We ran PBEsol+DMFT on LaCoNiP2 [I-4m2, #119] (+2% biaxial strain in the (001) plane) and found that its electronic specific-heat coefficient γ is 21.395 mJ/(mol K²).